LDA run on Ni₂P₂S₃Te₃ (space group Cm) finished: volume of the conventional unit cell = 415.1 Å³, number of atoms in the cell = 20
LDA+U run on lead zirconate titanate 50/50 (Pb₂ZrTiO₆) (space group R3m) finished: volume of the conventional unit cell (hexagonal axes, 30 atoms) = 391.5 Å³
BEEF-vdW run on FeBi2 (space group Pnnm) finished: volume of the conventional unit cell = 150.4 Å³, number of formula units Z = 2, volume per atom = 25.07 Å³
r2SCAN run on In₄AlPSb₄ (space group R3m) finished: volume of the conventional unit cell (hexagonal axes) = 961.8 Å³, number of formula units Z = 3
WC run on HfCu2Zn (space group Fm-3m) finished: volume of the conventional unit cell = 223.4 Å³, number of atoms in the cell = 16
r2SCAN run on La₂Pt₈Ge (space group Amm2) finished: volume of the conventional unit cell = 418.9 Å³, number of atoms in the cell = 22, volume per atom = 19.04 Å³
r2SCAN run on chalcopyrite CGSe finished: volume of the conventional unit cell = 349.0 Å³, number of atoms in the cell = 16
MACE-MPA-0 (machine-learned potential) run on DyCu3Ga2 (space group P6/mmm) finished: volume of the conventional unit cell (Z = 1) = 96.92 Å³
PET-MAD-S 1.6+D3(BJ) (machine-learned potential) run on silicon ditelluride (SiTe₂) (space group Ibam) finished: volume of the conventional unit cell = 415.0 Å³, number of formula units Z = 4, volume per atom = 34.58 Å³
r2SCAN run on SrSb (space group Pmmn) finished: volume of the conventional unit cell (8 atoms) = 301.6 Å³, volume per atom = 37.70 Å³
WC run on RbGaH (space group R3̄m) finished: volume of the conventional unit cell (hexagonal axes, 18 atoms) = 424.2 Å³, volume per atom = 23.57 Å³
r2SCAN run on NbRh (space group Pmma) finished: volume of the conventional unit cell = 187.7 Å³, number of formula units Z = 6
PET-OMat-S (machine-learned potential) run on Mo₃Ru₃Ge₂Si (space group P6̄) finished: volume of the conventional unit cell (Z = 1) = 132.6 Å³
r2SCAN run on WCoB (space group Pnma) finished: volume of the conventional unit cell = 120.8 Å³, number of formula units Z = 4
PET-OMAD-S (machine-learned potential) run on CdHgS₂ (space group R3m) finished: volume of the conventional unit cell (hexagonal axes) = 300.2 Å³, number of formula units Z = 3, volume per atom = 25.02 Å³
LDA run on wurtzite cadmium monoxide finished: volume of the conventional unit cell = 61.70 Å³, number of atoms in the cell = 4
r²SCAN+D3(BJ) run on InGaSSe (space group P3m1) finished: volume of the conventional unit cell (4 atoms) = 101.2 Å³
MACE-MPA-0+D3(BJ) (machine-learned potential) run on Zn₆S₂Te₃Se (space group P1) finished: volume of the conventional unit cell = 289.6 Å³, number of formula units Z = 1
PBE run on Li₂Pd₂PtSN₈ (space group C2/m) finished: volume of the conventional unit cell (Z = 2) = 306.3 Å³
PBEsol run on Ti₂HfCN₂ (space group Imm2) finished: volume of the conventional unit cell (Z = 2) = 123.4 Å³, volume per atom = 10.29 Å³
MACE-MPA-0 (machine-learned potential) run on Rh₂ZnAl (space group Fm3̄m) finished: volume of the conventional unit cell (Z = 4) = 218.4 Å³, volume per atom = 13.65 Å³
r2SCAN run on Ir₂SnTe (space group Pmmn) finished: volume of the conventional unit cell = 158.0 Å³, number of atoms in the cell = 8
r2SCAN run on RbNa₂Bi (space group Pmmn) finished: volume of the conventional unit cell = 308.0 Å³, number of formula units Z = 2, volume per atom = 38.50 Å³
r²SCAN+rVV10 run on LiMnI₃ (space group R3̄) finished: volume of the conventional unit cell (hexagonal axes, Z = 6) = 921.6 Å³, volume per atom = 30.72 Å³